Simulation summary

MoCoGaC (P-3m1)
functional: LDA
calculated E_gap: 0.00 eV

Na2AuCuTe2 (P-6m2)
functional: HSE06
calculated E_gap: 0.20 eV